r²SCAN gives Hf₃N₂ (#167) a formation energy of -1.55 eV/atom. r²SCAN+SOC predicts that GaGeP (#156) has a formation energy of -0.31 eV/atom. r²SCAN gives Sr₃SbBO₃ (#194) a formation energy of -2.59 eV/atom. GGA-PBEsol gives Cu₃VSe₄ (#44) a formation energy of -0.33 eV/atom. r²SCAN predicts that Ni₅RuRh₄ (#12) has a formation energy of 0.05 eV/atom. r²SCAN predicts that RbTlS (#160) has a formation energy of -0.86 eV/atom. r²SCAN+rVV10 gives MgCdHg4Se2Te4 (C2) a formation energy of -0.35 eV/atom. r²SCAN gives ScHf2CuAu2Zn3 (Amm2) a formation energy of -0.45 eV/atom. r²SCAN predicts that Ra₄HfO₆ (#167) has a formation energy of -2.96 eV/atom. r²SCAN predicts that Ga₅AlN₃P₃ (#8) (remark: doubtful: it includes the strain energy of another functional's geometry) has a formation energy of -0.49 eV/atom. HSE predicts that K3TlSe2 (I-42d) has a formation energy of -0.98 eV/atom. r²SCAN predicts that LaSc₂Al₃ (#123) has a formation energy of -0.43 eV/atom. r²SCAN gives HfZr12Al3 (P4/mmm) a formation energy of -0.20 eV/atom. r²SCAN predicts that KSc3Zr2S6 (P-3m1) has a formation energy of -1.91 eV/atom. GGA-PBEsol predicts that TiCo4Ge3 (I4/mmm) has a formation energy of -0.32 eV/atom. r²SCAN+U predicts that U₃O₆S₂ (#38) has a formation energy of -2.82 eV/atom. r²SCAN gives KLiU₂S₄ (#63) a formation energy of -1.79 eV/atom. r²SCAN predicts that AlHf₆Ge₁₆AsO₄₈ (#1) (without spin polarization) has a formation energy of -2.25 eV/atom. HSE predicts that Cs₂NaY₄CuTa₈O₂₈ (#5) has a formation energy of -2.98 eV/atom. SevenNet-l3i5 (machine-learned potential) gives NiAsSe (#31) a formation energy of -0.32 eV/atom. GAM gives Ta₂WS₄Te₂ (#156) (remark: doubtful: it includes the strain energy of another functional's geometry) a formation energy of -0.30 eV/atom. PBEsol+D3(BJ) gives In₃SnGe₂Sb₃ (#146) a formation energy of 0.02 eV/atom. r²SCAN predicts that Ti₄BBi₂ (#87) has a formation energy of -0.44 eV/atom. r²SCAN predicts that La₂Nb₂SiO₉ (#12) (remark: doubtful: it includes the strain energy of another functional's geometry) has a formation energy of -3.30 eV/atom.